Simulation summary

compound  space group  system  functional  remark  result
Nb6C5O  C2/m  -  r2SCAN  -  ρλ along the worst axis 16.0 ×10⁻¹⁶ Ω m²
zircon-type HfSiO4  -  nearest-neighbor P(Si)–P(Si) pair  HSE06  some electrons of P_Si–P_Si(-4) may be the host's own; P_Si–P_Si(-4) may not be converged  transition level (2−/4−) above E_v 6.46 eV; transition level (2−/4−) below E_c 0.78 eV
orthorhombic LaNbRh2Sb2  Pmn2_1  -  r2SCAN shifted to the HSE06 gap  -  calculated absorption edge offset above E_g 0.27 eV; photon energy hν at the 10 per micron onset of direct absorption 1.72 eV; direct absorption coefficient at 589 nm 38 per μm; photovoltaic efficiency limit of a 0.5 μm film from direct optical transitions 24.4 %
orthorhombic GaAl2P3  Immm  -  r2SCAN  -  electronic density of states near the Fermi level (within about 0.2 eV) 0.392 states/eV per atom; G_Hill 42.54 GPa; VRH-averaged elastic modulus E 112.5 GPa; polycrystalline Poisson's ratio ν (Hill average) 0.322; isotropic aggregate V_P 6.638 km s⁻¹; transverse wave speed c_T in a polycrystalline solid 3.404 km s⁻¹
monoclinic Mg2PbSe2S  C2/m  -  MACE-MPA-0+D3(BJ) (machine-learned potential)  -  ω_max(Γ) of the simulation cell 313.6 cm⁻¹; enthalpy of mixing ΔH_mix from the P-3m1 end members Mg2PbS3 and Mg2PbSe3 2.952 meV/atom
rhombohedral SrAgCuZn  R3m  -  PET-OMAD-S (machine-learned potential)  -  compression modulus 45 GPa
TiZrGe2Si2  F222  -  PBEsol  -  mean atomic volume 15.8 Å3/atom
rhombohedral Zr3NbS8  R-3m  -  r2SCAN+rVV10  -  magnetic moment per atom 0.00 μB/atom
tetragonal La5In4Sn  P4/mmm  -  r2SCAN  -  La 5d projected DOS at the Fermi level (states/eV per La atom) 0.78; La 4f projected DOS at the Fermi level (states/eV per La atom) 0.10; In 5s projected DOS at the Fermi level (states/eV per In atom) 0.047; In 5p projected DOS at the Fermi level (states/eV per In atom) 0.27; Sn 5s projected DOS at the Fermi level (states/eV per Sn atom) 0.053; Sn 5p projected DOS at the Fermi level (states/eV per Sn atom) 0.90
hexagonal LaI2F  P6_3/mmc  -  r2SCAN+rVV10  -  area-normalized exfoliation energy 13.0 meV/Å²; E_exfoliation 52 meV/atom; ionisation energy of the monolayer 6.79 eV; electron affinity (EA) of a single layer 3.70 eV
tetragonal VPt2Ge  I4/mmm  keeping the VNi2Ge lattice  PBEsol  -  electronic density of states near the Fermi level (within about 0.2 eV) 0.637 states/eV per atom; average electron speed at the Fermi level 3.728 10⁵ m/s; degree of spin polarisation around E_F 18.73 %; largest atomic spin magnetic moment 0.993 μB
monoclinic LaCuTeSe(011) slab  P2_1/c  Cu-terminated, with Te beneath  r2SCAN+rVV10  -  surface energy γ 0.67 J m⁻²
monoclinic C2N4O4S3  C2/c  P = 1.5 GPa  r2SCAN+rVV10  -  m_e* 2.61 m0
TiCo2Ga  Fm-3m  -  SevenNet-l3i5 (machine-learned potential)  -  softest optical mode frequency at q = 0 (negative if unstable) 134.6 cm⁻¹
orthorhombic KZnPO4  Pna2_1  -  r2SCAN  -  calculated smallest direct gap 4.78 eV
chalcopyrite ZnGeAs2  -  Al(Zn), growth conditions giving the lowest defect formation energy  r2SCAN with HSE06 band edges  further charges may be stable  defect formation enthalpy with the Fermi energy at midgap 0.38 eV
rhombohedral Fr4NaCl5  R-3m  -  r2SCAN+rVV10  -  electron DOS effective mass 0.36 m0; conduction-band effective DOS at 300 K 5.5e+18 cm^-3; energy separation to the next conduction band 0.29 eV; m_h* 25 m0; density of states effective mass of holes 23 m0; N_v at 300 K 2.8e+21 cm^-3
tetragonal HfZrSiGeO8  I-4m2  -  SOGGA  -  static k value 13.4
TlSnCl3  R-3  -  r2SCAN+rVV10  -  effective mass of holes in the a–b plane 1.8 m0; c-axis hole mass m_h,c 8.4 m0
VRuPtAu  Pmmm  +1.5% biaxial strain in the (100) plane  MACE-MPA-0 (machine-learned potential)  -  mean atomic volume 15.2 Å3/atom
tetragonal SrHfO3  -  La(Sr), growth conditions giving the lowest defect formation energy  r2SCAN with HSE06 band edges  further charges may be stable; The perfect crystal gains by a distortion that a defect or a carrier set off in another calculation, so it is probably unstable at 0 K, and these numbers are for the undistorted form  defect formation enthalpy with the Fermi energy at midgap -1.62 eV
Sc4Co3Zn  P4/mmm  -  r2SCAN  -  ε″ (interband, 3 eV) 15; ε″ (interband, 5 eV) 7.2
Ti3MoN2  C2/m  (100) surface, 8.5 Å film  rev-vdW-DF2  -  electronic density of states near the Fermi level (within about 0.2 eV) 0.703 states/eV per atom
La3OsO7  Cmcm  -  r2SCAN  -  binding energy per atom relative to free atoms (SOC included) 6.56 eV per atom
R-3m RbTbSe2 (10-14) on an Immm Li2PdO2 (001) substrate  -  -  r2SCAN+rVV10 with HSE06 band edges  4f levels left out  ΔE_v (RbTbSe2 relative to Li2PdO2) 1.09 eV; ΔE_c (RbTbSe2 relative to Li2PdO2) 0.39 eV
hexagonal MoCrGaC  P6_3mc  -  r2SCAN  -  ρλ along the worst axis 135 ×10⁻¹⁶ Ω m²
tetragonal BaPtBr4  I-4m2  -  r2SCAN+rVV10  -  average atomic basin volume of barium from Bader analysis 26.9 Å³; average atomic basin volume of platinum from Bader analysis 28.2 Å³; average atomic basin volume of bromine from Bader analysis 36.9 Å³
tetragonal Cs2TlCl5  I4mm  -  r2SCAN+D4  -  hole effective mass (harmonic mean over directions) 2.226 m0
orthorhombic K2SiP2  Ibam  -  r2SCAN+D3(BJ)  -  softest optical mode frequency at q = 0 (negative if unstable) 89.29 cm⁻¹; average electronic part of the relative permittivity 5.042; direction-averaged n(0) 2.245
orthorhombic Ca2LaPt2PdGe3  Amm2  -  PBEsol  -  electronic density of states near the Fermi level (within about 0.2 eV) 0.513 states/eV per atom; G_Hill 39.82 GPa; VRH-averaged elastic modulus E 105.0 GPa; polycrystalline Poisson's ratio ν (Hill average) 0.318; isotropic aggregate V_P 4.135 km s⁻¹; transverse wave speed c_T in a polycrystalline solid 2.135 km s⁻¹
AlMoSiN  P63mc  -  MS2  doubtful: it includes the strain energy of another functional's geometry  formation enthalpy 0.03 eV per atom
monoclinic SbTe2Se6(40-1) slab  C2/m  Se-terminated, with Te, Se, Se and Sb beneath  r2SCAN+rVV10  -  surface relaxation Δz of the outer Se atoms (relative to the slab center, outward positive) -1.05 Å